{"compound": "Au5SbS4", "space_group": "Cc", "method": "r²SCAN+rVV10", "volumetric mass density [g/cc]": 9.04, "ΔE vs. competing phases [meV atom⁻¹]": 33, "cohesive energy [eV per atom]": 3.51}
{"compound": "melt-quenched amorphous Ge39Te39Se22", "method": "r²SCAN+rVV10", "remark": "a learned potential made the glass", "gravimetric density [g/cc]": 5.128, "modulus of elasticity [GPa]": 23.850, "average CN": 2.770, "mean nearest-neighbour bond distance [Å]": 2.571, "formation energy [eV per atom]": -0.028}
{"compound": "RuZrSe", "space_group": "F-43m", "method": "r²SCAN+rVV10", "volumetric mass density [g/cc]": 8.09, "ΔE vs. competing phases [meV atom⁻¹]": 295, "cohesive energy [eV per atom]": 5.89}
{"compound": "Pr3TlN", "space_group": "Pm-3m", "method": "DFT (r2SCAN)", "volumetric mass density [g/cc]": 8.14, "ΔE vs. competing phases [meV atom⁻¹]": -88, "total density of states (TDOS) at EF [per eV per atom]": 0.36}
{"compound": "Ti2Sc2O7", "space_group": "C2/m", "method": "DFT (r2SCAN)", "volumetric mass density [g/cc]": 3.43, "cohesive energy [eV per atom]": 6.95}
{"compound": "Zr4IrPt3Au4", "space_group": "Amm2", "method": "DFT (LDA)", "volumetric mass density [g/cc]": 15.53, "ΔE vs. competing phases [meV atom⁻¹]": 22, "total density of states (TDOS) at EF [per eV per atom]": 0.32}
{"compound": "Au2Ba3O", "space_group": "Cmcm", "method": "r²SCAN+rVV10", "volumetric mass density [g/cc]": 7.39, "ΔE vs. competing phases [meV atom⁻¹]": 67, "cohesive energy [eV per atom]": 4.24, "total density of states (TDOS) at EF [per eV per atom]": 0.51}
{"compound": "Al3Zn5Cu2Ni8Ta2", "space_group": "P4/mmm", "method": "DFT (r2SCAN)", "volumetric mass density [g/cc]": 9.10, "ΔE vs. competing phases [meV atom⁻¹]": 24, "cohesive energy [eV per atom]": 4.30, "total density of states (TDOS) at EF [per eV per atom]": 0.50}
{"compound": "Ir4TiLa2P3", "space_group": "P-4m2", "method": "DFT (r2SCAN)", "volumetric mass density [g/cc]": 11.4}
{"compound": "Ta2Zr6Hf2O21", "space_group": "Ima2", "method": "DFT (r2SCAN)", "volumetric mass density [g/cc]": 7.85, "ΔE vs. competing phases [meV atom⁻¹]": 13, "cohesive energy [eV per atom]": 7.54}
{"compound": "AlTi8", "space_group": "I4/mmm", "method": "DFT (r2SCAN)", "volumetric mass density [g/cc]": 4.42}
{"compound": "SnMnGeO6", "space_group": "Pna21", "method": "r²SCAN+U", "volumetric mass density [g/cc]": 6.32, "ΔE vs. competing phases [meV atom⁻¹]": 43}
{"compound": "Ta2Pb4O9", "space_group": "P63/m", "method": "hybrid DFT (HSE06)", "volumetric mass density [g/cc]": 9.088, "mean nearest-neighbor separation [Å]": 2.104, "a [Å]": 5.947, "lattice parameter c [Å]": 15.92, "avg. 1NN shell distance (Pb site) [Å]": 2.561}
{"compound": "Mg2CaB30C6N24", "space_group": "P-3", "method": "DFT (r2SCAN)", "volumetric mass density [g/cc]": 2.28, "ΔE vs. competing phases [meV atom⁻¹]": 85, "cohesive energy [eV per atom]": 6.62}
{"compound": "BSe", "space_group": "R3m", "method": "r²SCAN+rVV10", "volumetric mass density [g/cc]": 4.571, "mean nearest-neighbor separation [Å]": 1.901, "a [Å]": 3.239, "lattice parameter c [Å]": 21.54, "⟨dNN⟩ (Se site, 3-fold coordination) [Å]": 2.092}
{"compound": "Ta4CoC2", "space_group": "Cmcm", "method": "DFT (r2SCAN)", "volumetric mass density [g/cc]": 14.49, "ΔE vs. competing phases [meV atom⁻¹]": 45, "cohesive energy [eV per atom]": 7.95, "total density of states (TDOS) at EF [per eV per atom]": 0.52}
{"compound": "melt-quenched amorphous 46Ta2O5-54HfO2 (mol%)", "method": "r²SCAN+rVV10", "remark": "a learned potential made the glass", "gravimetric density [g/cc]": 8.126, "modulus of elasticity [GPa]": 103.938, "avg. CN of cations": 5.893, "mean nearest-neighbour bond distance [Å]": 2.019, "formation energy [eV per atom]": -3.250}
{"compound": "Cu5Ni2La5", "space_group": "C2/m", "method": "DFT (r2SCAN)", "volumetric mass density [g/cc]": 6.96, "ΔE vs. competing phases [meV atom⁻¹]": 45, "cohesive energy [eV per atom]": 4.20, "total density of states (TDOS) at EF [per eV per atom]": 0.75}
{"compound": "In2HgBaTe4", "space_group": "P4/nbm", "method": "r²SCAN+rVV10", "volumetric mass density [g/cc]": 6.63, "ΔE vs. competing phases [meV atom⁻¹]": 4, "cohesive energy [eV per atom]": 3.12}
{"compound": "CdAs2", "space_group": "I4122", "method": "r²SCAN+rVV10", "volumetric mass density [g/cc]": 5.83, "cohesive energy [eV per atom]": 2.62, "lab value": "density 5.88 g/cm³ (tetragonal)"}
{"compound": "HfNbV2N4", "space_group": "P4/mmm", "method": "DFT (r2SCAN)", "volumetric mass density [g/cc]": 8.608, "mean nearest-neighbor separation [Å]": 2.157, "a [Å]": 3.083, "lattice parameter c [Å]": 8.715, "⟨dNN⟩ (Hf site, 6-fold coordination) [Å]": 2.181}
{"compound": "NbBa2TlO6", "space_group": "C2/m", "method": "DFT (r2SCAN)", "volumetric mass density [g/cc]": 7.41, "ΔE vs. competing phases [meV atom⁻¹]": -28, "cohesive energy [eV per atom]": 5.57}
{"compound": "PdBa6Sb2", "space_group": "P-62m", "method": "r²SCAN+rVV10", "volumetric mass density [g/cc]": 5.45}
{"compound": "melt-quenched amorphous Si0.62B0.28Ca0.1O0.573N0.791", "method": "r²SCAN+rVV10", "remark": "a learned potential made the glass", "gravimetric density [g/cc]": 2.583, "modulus of elasticity [GPa]": 130.399, "avg. CN of cations": 3.899, "mean nearest-neighbour bond distance [Å]": 1.763, "formation energy [eV per atom]": -1.774}